Simulation summary

Formula, Space group, Method, Remark, Result, measured
hexagonal LaTa₇O₁₉ (lanthanum heptatantalate), P6̄c2, r²SCAN, signs depend on the cell's orientation, linear electro-optic coefficient r22 -0.39 pm/V, -
TaSbO4, Pnna, r²SCAN, -, theoretical density 7.41 g cm⁻³; ΔE vs. competing phases -36 meV/atom; cohesive energy 6.03 eV atom⁻¹, "TaSbO4 (stibiotantalite, Pna21): density = 7.53 g/cm³"